Computed values

Task: estimate the r2SCANh result for calcium cadmium oxide (CaCdO2) in P4/mmm, No. 123.
Answer: volume 13.3 Å³/atom

Q: What does r2SCAN give for lithium calcium platinum oxide (Li3Ca2PtO6) in C2/m, No. 12?
A: The magnetisation is 0.087 T and the spin polarisation at Fermi level is -97 %.

Q: What does WC give for palladium silver copper sulfide (PdAgCuS4) in Imma, No. 74?
A: The density of states within about 0.4 eV of the Fermi level is 0.495 states/eV per atom.

Task: estimate the r2SCAN+rVV10 result for indium tin chloride (In6SnCl8) in R-3, No. 148.
Answer: electrons per atom (filled shells, Cl 3p) 5.4 and band centre from the valence band top (filled shells, Cl 3p) -3.08 eV

Q: What does r2SCAN give for Ta5Nb5Ir2 in C2/m?
A: The interband ε2 (0.5 eV) is 110, the interband ε2 (0.75 eV) is 85, the interband ε2 (1 eV) is 64, the interband ε2 (1.25 eV) is 49, the interband ε2 (1.5 eV) is 39 and the interband ε2 (2 eV) is 27.

Q: What does r2SCAN+rVV10 and r2SCAN give for ordered AlSb0.25As0.75 in P-43m, No. 215?
A: The strongest Raman line is 347 cm-1, the strongest Raman line percent of area is 49, the strongest Raman line efficiency is 840 ×10⁻⁹ per cm per sr, the total Raman efficiency is 1700 ×10⁻⁹ per cm per sr and the mean electronic permittivity is 8.80.

Q: What does r2SCAN+rVV10 with HSE06 band edges give for zinc-blende AlSb(110) on cubic LiBr(110), lattice match 2?
A: The valence offset (film less substrate) is 3.23 eV and the conduction offset (film less substrate) is -1.35 eV.

Q: What does r2SCAN give for LiMg2SbP in Cm, No. 8?
A: The least plasma energy over polarisations is 0.13 eV, the ratio of the second-greatest to the greatest of the three principal plasma energies is 0.47, the share of sunlight that a flat surface absorbs is 63 %, the plasmonic quality −ε1/ε2 at 1064 nm is 1.08, the reflectance at 1064 nm is 39 % and the contrast of the reflectance between polarisations at 1064 nm is 82 points.